First-principles data

scheelite-type CaMoO4 (space group I41/a) / r2SCAN+rVV10 / crystallographic density Dx: 4.34 g/cm3 / energy of cohesion: 6.06 eV atom⁻¹ [experimental value: density 4.255 g/cm³ (tetragonal, X-ray density)]
TaMo3 (space group P4/mmm), Pb substituting for Mo (site 1 of 4), 1 in 24 / r2SCAN+SOC / density of states within about 0.4 eV of the Fermi energy: 0.526 states/eV per atom
ZnCaSi (space group P63/mmc), (0001) facet, Ca termination above ZnSi / DFT-r2SCAN / electron work function: 3.21 eV
TlBO3 (space group C2/c) / r2SCAN+rVV10 / mean atomic volume: 10.8 Å³ per atom
BiMg3Al5Te9 (space group P1) / r2SCAN+rVV10 / shear modulus: 17 GPa / modulus of elasticity: 44 GPa
LiCaAlN2 (space group P21/c) / AFQMC on cohesion (against r2SCAN) / AFQMC correction to E_coh: -0.03 eV atom⁻¹
vanadyl molybdate (VMoO5) (space group Cm) / r2SCAN+U+rVV10 / electric field gradient (EFG) Vzz at vanadium nuclei: -4.05 ×10²¹ V/m² / V-site field-gradient asymmetry parameter: 0.24 / V quadrupolar coupling constant CQ (absolute value): 5.09 MHz / highest pure quadrupole resonance frequency of vanadium: 1.08 MHz / electric field gradient (EFG) Vzz at molybdenum nuclei: 15.4 ×10²¹ V/m² / Mo-site field-gradient asymmetry parameter: 0.35
rubidium hexafluorozirconate (Rb2ZrF6) (space group P-3m1) / DFT-HSE06 (remark: without LO-TO splitting) / highest phonon wavenumber at q = 0 (without LO–TO splitting): 579 cm-1
Sc5Sb3S (space group P63/mcm) / DFT-r2SCAN / bulk modulus: 86 GPa
AgNCO (space group Cm) / HSE06+D3(BJ) (remark: doubtful: it includes the strain energy of another functional's geometry) / formation energy: -0.17 eV atom⁻¹
NbTaHfC3 (space group Imm2), -1.5% uniaxial strain along [100], other dimensions held / DFT-r2SCAN (remark: without LO-TO splitting) / highest phonon wavenumber at q = 0 (without LO–TO splitting): 664 cm-1
hafnium pyrovanadate (HfV2O7) (space group Pa-3), interstitial H atom (H_i), in the growth that favours it most / r2SCAN with HSE06 band edges / defect formation enthalpy with the Fermi energy at midgap: -0.31 eV
BiY3Na4O8 (space group R-3m) / DFT-r2SCAN / basal-plane hole effective mass: 1.3 m0 / mh* (∥ c): 19 m0
Mg5Rh4Bi (space group P4/mmm) / DFT-r2SCAN / mean Bader atomic volume of magnesium: 5.7 Å3 / mean Bader atomic volume of rhodium: 26.6 Å3 / mean Bader atomic volume of bismuth: 34.5 Å3
cadmium telluride (110) covered by tin telluride (110) / DFT-HSE06 (remark: this method missed its lab check) / VBO (SnTe relative to CdTe): 0.83 eV / CBO (SnTe relative to CdTe): -0.23 eV
GeS2 (space group I-42d), interstitial S / r2SCAN with HSE06 band edges (remark: further charges may be stable) / (2+/+) CTL above the VBM: 0.55 eV / (2+/+) CTL below the CBM: 3.15 eV / (+/0) CTL above the VBM: 0.58 eV / (+/0) CTL below the CBM: 3.12 eV